Computed values

- tetragonal Ta2PtSiGe (space group I4/m): hybrid DFT (HSE06) unit cell volume (40 atoms) 617.6 Å³
- trigonal MnPdTeO6 (space group P-31c): hybrid DFT (HSE06) unit cell volume (Z = 2) 209.7 Å³
- orthorhombic fluorine (space group Fmmm): r2SCAN+D3(BJ) unit cell volume 107.5 Å³, number of atoms in the cell 8, volume per atom 13.44 Å³
- LaOH (space group P4/nmm): DFT-PBE unit cell volume 375.2 Å³, number of formula units Z 8
- cubic Ca6HfSe8 (space group Fm-3m): DFT-PBEsol unit cell volume 1582 Å³, number of formula units Z 4
- Heusler TiPd2Al (space group Fm-3m): DFT (r2SCAN) unit cell volume 239.6 Å³, number of formula units Z 4
- tetragonal Hf4CoAg (space group P4/mmm): PET-OMat-S (machine-learned potential) unit cell volume (Z = 1) 115.2 Å³, volume per atom 19.20 Å³
- rhombohedral Y9Al5S21 (space group R3): DFT (r2SCAN) unit cell volume (hexagonal axes, 210 atoms) 4418 Å³
- Sc2SnSiO7 (space group Cm): DFT-PBEsol unit cell volume (22 atoms) 282.1 Å³
- Fe2CoPt (space group P4mm): DFT-PBEsol unit cell volume (12 atoms) 146.0 Å³
- CdHg3ZnS5 (space group R3m): optB88-vdW unit cell volume (hexagonal axes) 763.4 Å³, number of formula units Z 3
- orthorhombic Y4CuTe3 (space group Cmmm): hybrid DFT (HSE06) unit cell volume (16 atoms) 446.1 Å³
- trigonal Pb3Zn3S4Te2 (space group P3m1): DFT (r2SCAN) unit cell volume 345.1 Å³, number of formula units Z 1
- tetragonal La2IrIn8 (space group P4/mmm): DFT (r2SCAN) unit cell volume (Z = 1) 278.2 Å³
- orthorhombic ordered Ba0.5Ca0.5Al4 (space group Cmmm): MACE-MPA-0 (machine-learned potential) unit cell volume (20 atoms) 448.3 Å³, volume per atom 22.42 Å³
- SnSSe (space group P-3m1): PET-MAD-S 1.6+D3(BJ) (machine-learned potential) unit cell volume (Z = 2) 146.6 Å³, volume per atom 24.43 Å³
- monoclinic HfZr2N3 (space group P2/m): SevenNet-0 (machine-learned potential) unit cell volume 145.2 Å³, number of atoms in the cell 12
- Ta2WO7 (space group Immm): r2SCAN+rVV10 unit cell volume (Z = 2) 253.0 Å³
- tetragonal SbAlP2 (space group P-4m2): DFT-PBE unit cell volume (Z = 1) 101.2 Å³
- orthorhombic YGaN2 (space group Pmc21): DFT-PBE unit cell volume (Z = 2) 117.8 Å³, volume per atom 14.73 Å³
- tetragonal MnFeNi6 (space group P4/mmm): DFT-PBEsol unit cell volume 171.5 Å³, number of formula units Z 2, volume per atom 10.72 Å³
- SrMoO3 (space group Imma): DFT-PBEsol unit cell volume (20 atoms) 246.5 Å³
- tetragonal GaSn2Bi (space group I-42d): r2SCAN+rVV10 unit cell volume 532.3 Å³, number of atoms in the cell 16, volume per atom 33.27 Å³
- tetragonal MgHfN2 (space group I41/amd): DFT (r2SCAN) unit cell volume 177.0 Å³, number of atoms in the cell 16
- C49-titanium disilicide: DFT (r2SCAN) unit cell volume (12 atoms) 169.9 Å³, volume per atom 14.16 Å³
- tetragonal BeOsSi (space group I4mm): SevenNet-l3i5+D3(BJ) (machine-learned potential) unit cell volume 66.43 Å³, number of atoms in the cell 6
- monoclinic ordered GeS0.6Se0.4 (space group C2/m): DFT (r2SCAN) unit cell volume (20 atoms) 414.0 Å³
- monoclinic AuSb4 (space group C2/c): DFT (r2SCAN) unit cell volume 557.5 Å³, number of atoms in the cell 20
- tetragonal Zr4NbZn3 (space group P4/mmm): DFT (r2SCAN) unit cell volume 151.6 Å³, number of atoms in the cell 8
- tetragonal lithium perrhenate (space group I-4): DFT-PBEsol unit cell volume 303.9 Å³, number of atoms in the cell 12
- face-centered cubic iridium: DFT (LDA) unit cell volume (4 atoms) 55.43 Å³, volume per atom 13.86 Å³
- hexagonal HfRhSi (space group P-62m): PET-MAD-S 1.6 (machine-learned potential) unit cell volume 139.8 Å³, number of atoms in the cell 9